Calculated properties

Compound, Space group, Method, Result
Na2MnSnCl6, R3, r2SCAN, "volume of the conventional unit cell (hexagonal axes, Z = 3) 761.2 Å³"
LaAgPt2Al2, Cccm, PET-OMAD-S (machine-learned potential), volume of the conventional unit cell (24 atoms) 442.0 Å³; volume per atom 18.42 Å³